DFT results

compound  symmetry  system  theory  result
Pd<sub>2</sub>Se<sub>3</sub>  C2/m  -  r²SCAN  nearest neighbours (Pd–Se) 2.48 Å
Cu<sub>6</sub>Au  R-3m  -  r²SCAN  states at Fermi level with spin-orbit coupling 0.30 per eV per atom
alpha-NaVO3  C2/c  -  r²SCAN  highest phonon frequency 1036 cm-1; highest longitudinal phonon frequency at gamma 1027 cm-1; mean phonon frequency 374 cm-1; Debye temperature of the mean phonon frequency 717 K; widest phonon gap 112 cm-1; zero point energy 69.5 meV/atom
Sn<sub>3</sub>SeS<sub>2</sub>  P-3m1  holes  HSE06 with spin–orbit coupling  highest power factor over relaxation time (600 K) 53 ×10¹⁰ W/(m K² s); highest power factor over relaxation time (900 K) 98 ×10¹⁰ W/(m K² s)
Zr<sub>12</sub>PtIn<sub>3</sub>  P4/mmm  -  r²SCAN  states at Fermi level with spin-orbit coupling 0.96 per eV per atom
HfTiS<sub>6</sub>  Pm  -  r2SCAN+D3(BJ)  lattice constant a 5.046 Å; lattice constant b 3.500 Å; lattice constant c 8.879 Å; density 4.470 g/cm³; mean distance to the nearest neighbour 2.287 Å; β of the conventional cell 97.30 °
Ir2ZnB  P63/mmc  -  r²SCAN  absorption of a small sphere in water (400 to 700 nm) 19 μm²/μm³; absorption of a small sphere in water (700 to 1350 nm) 6.2 μm²/μm³
MgAu<sub>8</sub>In<sub>2</sub>  C2/m  -  r²SCAN  field gradient Vzz (Mg) -0.43 ×10²¹ V/m²; field gradient's asymmetry (Mg) 0.62; quadrupole coupling size (Mg) 2.08 MHz; highest NQR line (Mg) 0.587 MHz; field gradient Vzz (In) -5.94 ×10²¹ V/m²; field gradient's asymmetry (In) 0.94
YScSe<sub>3</sub>  Cmcm  -  r²SCAN  mean Bader basin volume (Y) 15.3 Å³; mean Bader basin volume (Sc) 10.7 Å³; mean Bader basin volume (Se) 30.8 Å³
ZrTe3  P21/m  -  r2SCAN+rVV10  energy of formation -0.8 eV per atom
Y<sub>2</sub>PdO<sub>4</sub>  Pbca  300 K  r²SCAN  frequency below which heat is carried (50%) 74 cm-1; frequency below which heat is carried (90%) 215 cm-1
BaSeF<sub>6</sub>  R-3m  -  r²SCAN  bulk modulus 56 GPa